DFT results

compound	space group	system	method	result
Mo	Im-3m	+2% uniaxial strain along [111]	DFT-r2SCAN	in-plane ρλ product 6.318 10⁻¹⁶ Ω m²; c-axis resistivity–mean free path product 6.268 10⁻¹⁶ Ω m²; E(ε) − E(0) 5.484 meV/atom; σ_uniaxial (tensile > 0) 5.127 GPa
γ-MoC	#187	at 20 GPa	DFT-PBE	in-plane ρλ product 14.98 10⁻¹⁶ Ω m²; c-axis resistivity–mean free path product 18.16 10⁻¹⁶ Ω m²
Li	#229	-0.8% biaxial strain in the (001) plane	WC	in-plane ρλ product 9.427 10⁻¹⁶ Ω m²; c-axis resistivity–mean free path product 9.445 10⁻¹⁶ Ω m²
fcc Cu	-	+2% uniaxial strain along [111]	DFT-PBE	in-plane ρλ product 6.779 10⁻¹⁶ Ω m²; c-axis resistivity–mean free path product 6.844 10⁻¹⁶ Ω m²; E(ε) − E(0) 3.067 meV/atom; σ_uniaxial (tensile > 0) 3.581 GPa
TaWN	P3m1	-	DFT-PBE	in-plane ρλ product 7.075 10⁻¹⁶ Ω m²; c-axis resistivity–mean free path product 5.628 10⁻¹⁶ Ω m²
D03 Cu3Al	-	+2.4% biaxial strain in the (001) plane, other dimensions held	DFT-PBEsol	in-plane ρλ product 7.257 10⁻¹⁶ Ω m²; c-axis resistivity–mean free path product 7.305 10⁻¹⁶ Ω m²; E(ε) − E(0) 12.23 meV/atom; average in-plane stress (tensile positive) 6.439 GPa
hcp Cd	-	+1.6% uniaxial strain along [0001], other dimensions held	DFT-PBEsol	in-plane ρλ product 12.18 10⁻¹⁶ Ω m²; c-axis resistivity–mean free path product 11.93 10⁻¹⁶ Ω m²
Ti2VC2N	#107	-	DFT-r2SCAN	in-plane ρλ product 8.166 10⁻¹⁶ Ω m²; c-axis resistivity–mean free path product 13.99 10⁻¹⁶ Ω m²; Poisson's ratio (Hill) 0.206; aggregate compressional wave velocity VP 10.32 km s⁻¹; transverse wave speed cT in a polycrystalline solid 6.277 km s⁻¹; elastic-constant Debye temperature TD 974.6 K